With r2SCAN meta-GGA, we obtain for cubic ordered Mg0.25Cd0.75O (P-43m) a centre wavenumber of the strongest Raman band of 111 cm^-1, an area fraction of the most intense Raman line in per cent of 59, a Raman scattering efficiency of the most intense mode of 220 ×10⁻⁹ per cm per sr, a Raman efficiency (total) of 370 ×10⁻⁹ per cm per sr and an average high-frequency dielectric constant ε_∞ of 4.85.

With r2SCAN meta-GGA, we obtain for monoclinic Cu3SeCl2 (Cc) an intraband plasma frequency of 1.94 eV, an rms Fermi velocity ⟨v_F²⟩^(1/2) of 2.16 ×10⁵ m/s, a ρλ of 30.0 ×10⁻¹⁶ Ω m², an ω_p,min of 1.67 eV, a maximum plasma energy ħω_p of 2.29 eV and a resistivity–mean free path product along the best axis of 21.4 ×10⁻¹⁶ Ω m².